r2SCAN gives a dilute As solute in Co15B16As (Cm, #8) (remark: with the As on B) an enthalpy of solution of the dopant of 3.15 eV, an E_sol(dopant) at the solubility limit of 3.57 eV, a ΔV per solute atom of 10.7 Å^3 and a vacancy–solute binding energy Eb of 1.82 eV.

r2SCAN predicts that a dilute W solute in WV15C8 (Cm, #8) has an enthalpy of solution of the dopant of 0.27 eV, an E_sol(dopant) at the solubility limit of 0.30 eV, a ΔV per solute atom of 2.7 Å^3 and a vacancy–solute binding energy Eb of 0.17 eV.

r2SCAN predicts that a dilute Pt solute in Au15Ag40Pt (P1, #1) (remark: with the Pt on Ag) has an enthalpy of solution of the dopant of -0.02 eV, an E_sol(dopant) at the solubility limit of 0.10 eV, a ΔV per solute atom of -2.8 Å^3 and a vacancy–solute binding energy Eb of -0.01 eV.